Sr2SeS [P4/mmm], (100) surface, ending in half a plane of SrS over SrSe, from the bulk band edges by r2SCAN+rVV10 → surface ionization potential (IP) 4.66 eV